Calculated properties

Task: estimate the HSE06 result for MnMoF$_5$ (C2/c).
Answer: theoretical E$_{gap}$ 3.57 eV

Task: estimate the r²SCAN+rVV10 result for Y6GeSi2Te3 (C2/m).
Answer: N(E$_F$) 0.11 per eV per atom

Task: estimate the r²SCAN+D3(BJ) result for ordered ZrSe$_{0.75}$S$_{1.25}$ (Cm).
Answer: average volume per atom 24.2 Å³ per atom

Task: estimate the r²SCAN result for NaLi$_3$Ti$_2$O$_6$ (C2/m).
Answer: formation energy relative to the convex hull 19 meV per atom, cohesive energy (E$_{coh}$) 5.49 eV atom⁻¹ and ρ$_{calc}$ 3.46 g/cm3

Q: What does HSE06 give for barium orthosilicate (Ba$_2$SiO$_4$) (Pnma)?
A: The theoretical smallest direct gap is 4.55 eV.

Task: estimate the r²SCAN result for Ba$_3$EuNb$_2$O$_9$ (P-3m1).
Answer: N(E$_F$) 0.28 per eV per atom

Task: estimate the LDA result for ZrHf$_2$CuN (P4/mmm).
Answer: average volume per atom 15.8 Å³ per atom

Q: What does r²SCAN give for La$_2$RuAl (Cm)?
A: The mean Bader effective charge Q$_B$ of La is 0.88 e, the mean Bader effective charge Q$_B$ of Ru is -2.56 e and the mean Bader effective charge Q$_B$ of Al is 0.81 e.

Q: What does r²SCAN give for Y$_2$RuZn$_2$ (Immm)?
A: The V$_{zz}$ at the Zn nucleus is 7.46 ×10²¹ V/m², the EFG asymmetry (Zn) is 0.80, the size of the Zn NMR quadrupolar coupling C$_Q$ is 22.0 MHz and the highest Zn NQR frequency is 6.01 MHz.

Task: estimate the r²SCAN result for Hf$_6$Ga$_2$N (P-3m1).
Answer: enthalpy of formation -0.65 eV atom⁻¹

Task: estimate the r²SCAN+rVV10 result for GeSbAsSe5 (C2/m).
Answer: average volume per atom 27.0 Å³ per atom

Task: estimate the LDA result for Mg$_5$Tc$_2$N$_8$ (Pm) (compare: mixture).
Answer: V$_0$ (LDA) 13.19 Å³ per atom and LDA formation energy -0.687 eV atom⁻¹

Q: What does r²SCAN give for Rh$_4$SnSb$_3$ (Pm)?
A: The elastic stiffness constant C$_{44}$ is 70.0 GPa, the elastic stiffness constant C$_{55}$ is 92.4 GPa, the elastic stiffness constant C$_{66}$ is 94.2 GPa, the elastic stiffness constant C$_{15}$ is 0.5 GPa, the elastic stiffness constant C$_{25}$ is 0.3 GPa and the elastic stiffness constant C$_{35}$ is -0.6 GPa.

Task: estimate the r²SCAN result for Mg$_2$Ir$_3$Al$_9$ (Cmcm).
Answer: N(E$_F$) with SOC 0.31 per eV per atom and cohesive energy with SOC 4.52 eV atom⁻¹

Task: estimate the HSE06 result for Cs$_2$Te$_5$ (C2/m) (in the Rb$_2$Te$_5$ lattice).
Answer: theoretical E$_{gap}$ 0.99 eV

Task: estimate the r²SCAN result for Ba$_3$Cu$_3$Sc$_4$O$_{12}$ (I4/mcm).
Answer: rms displacement of Ba along c at 298 K 0.096 Å, Ba RMS displacement ⊥ c at 298 K 0.093 Å, rms displacement of Cu along c at 298 K 0.072 Å, Cu RMS displacement ⊥ c at 298 K 0.074 Å, rms displacement of Sc along c at 298 K 0.065 Å and Sc RMS displacement ⊥ c at 298 K 0.064 Å